First-principles data

Q: What does DFT (r2SCAN) give for a neutral Ga vacancy (site 3 of 7) in Ga₇NP₂As₄ in P1 (28-atom host supercell) (remark: doubtful: the result may have an error that comes from the set-up or the analysis)?
A: The average outward breathing displacement of the defect's nearest neighbours is 0.174 angstrom.

Q: What does DFT (r2SCAN) give for Fe5Sn in P-3m1?
A: The elastic tensor component C11 is 268 GPa, the elastic tensor component C12 is 116 GPa, the elastic tensor component C13 is 71.1 GPa, the elastic tensor component C33 is 276 GPa, the elastic tensor component C44 is 51.9 GPa and the elastic tensor component C14 is -43.2 GPa.

Task: estimate the r²SCAN+rVV10 result for a monoclinic La₂SiO₅ (010)/cubic HfN (100) junction (remark: this method missed its lab check).
Answer: out-of-plane static ε_r of the film 14.7

Q: What does r²SCAN+rVV10 give for Nb₃SI₃Cl₄ in P3m1?
A: The hole effective mass in the ab plane is 4.6 m_0 and the m*_h,∥c is 17 m_0.

Q: What does DFT (r2SCAN) give for PtRhWV in Pmmm?
A: The ε_2 at 0.5 eV excluding the intraband (Drude) term is 28, the ε_2 at 0.75 eV excluding the intraband (Drude) term is 22, the ε_2 at 1 eV excluding the intraband (Drude) term is 29, the ε_2 at 1.25 eV excluding the intraband (Drude) term is 39, the ε_2 at 1.5 eV excluding the intraband (Drude) term is 42 and the ε_2 at 2 eV excluding the intraband (Drude) term is 41.

Task: estimate the r²SCAN+rVV10 with HSE06 band edges result for I-4 ZnIn2Se4(100) on F-43m BeTe(110).
Answer: valence band lineup (film measured from the substrate) -1.29 eV and conduction band lineup (film measured from the substrate) -1.86 eV

Q: What does DFT (r2SCAN) give for AuPd₆V₂ in Fmmm?
A: The formation energy per atom is -0.24 eV per atom.

Q: What does DFT (r2SCAN) give for InAu₉Ag₂ in P4/mmm?
A: The volume-normalized absorption cross section of a small nanosphere in water (400–700 nm) is 29 μm²/μm³ and the volume-normalized absorption cross section of a small nanosphere in water (700–1350 nm) is 1.1 μm²/μm³.

Q: What does r²SCAN+U give for orthorhombic perovskite thulium nickelate?
A: The number of electrons in occupied 5d states per Tm atom is 1.2, the normalized first moment of the occupied Tm 5d projected density of states about E_F is -3.72 eV, the number of electrons in occupied 3d states per Ni atom is 8.1, the normalized first moment of the occupied Ni 3d projected density of states about E_F is -3.78 eV, the number of electrons in occupied 2p states per O atom is 5.0 and the normalized first moment of the occupied O 2p projected density of states about E_F is -3.12 eV.

Task: estimate the r²SCAN+SOC result for Ag3CuIn4Te8 in P-4 (remark: The undoped crystal's own electrons and holes change the coefficient by 10 μV/K or more up to 10¹⁸ per cm³ at 600 K and up to 10¹⁹ at 900 K, and the second set's often at heavier doping and lower temperature too. Those values, of which some even have their sign reversed, hang on the gap, and on giving electrons and holes the same relaxation time. r2SCAN usually makes a gap too narrow. HSE06 gives these bands a gap of 0.77 eV).
Answer: undoped conductivity σ divided by scattering time τ at 300 K 0.0013 ×10¹⁸ per Ω m s, undoped conductivity σ divided by scattering time τ at 600 K 0.096 ×10¹⁸ per Ω m s and undoped conductivity σ divided by scattering time τ at 900 K 0.48 ×10¹⁸ per Ω m s

Task: estimate the DFT (r2SCAN) result for Nb12Au3Al in Pmmm.
Answer: number of electrons in occupied 4d states per Nb atom 4.3, normalized first moment of the occupied Nb 4d projected density of states about E_F -2.00 eV, number of electrons in occupied 5d states per Au atom 9.4, normalized first moment of the occupied Au 5d projected density of states about E_F -5.74 eV, number of electrons in occupied 3p states per Al atom 2.2 and normalized first moment of the occupied Al 3p projected density of states about E_F -2.69 eV

Q: What does r²SCAN+rVV10 give for Au₂Ba₆NS in P2₁/c?
A: The product of resistivity and electron mean free path along the least favourable axis is 54.3 ×10⁻¹⁶ Ω m².

Q: What does DFT (r2SCAN) give for La4Rh3 in I-43d?
A: The reflectance (λ = 450 nm) is 53 %, the reflectance (λ = 550 nm) is 54 %, the reflectance (λ = 633 nm) is 56 % and the reflectance (λ = 650 nm) is 57 %.

Task: estimate the r²SCAN with HSE06 band edges result for Ca on Sr's site in Sr3CaHf4O12 in Pm (site 1a at 0.48 0 0.51, in the growth that favours it most) (remark: further charges may be stable).
Answer: E_form at the VBM (q = 0) 0.15 eV

Task: estimate the r²SCAN+rVV10 result for As₂Te₅ in C2/m.
Answer: modulus of rigidity (G) 16.0 GPa, Young modulus 39.5 GPa, Poisson coefficient 0.24, calculated density 6.00 g/cm^3, bulk modulus (K) 19.6 GPa and elastic anisotropy (universal index) 3.3

Task: estimate the DFT (r2SCAN) result for ReCs₃O₅ in Cmcm.
Answer: electron density-of-states effective mass 2.3 m_0, conduction band effective density of states N_c at 300 K 8.5e+19 cm^-3, CB1–CB2 separation 0.16 eV, m_h 28 m_0, hole density-of-states effective mass 22 m_0 and valence-band effective DOS at 300 K 2.7e+21 cm^-3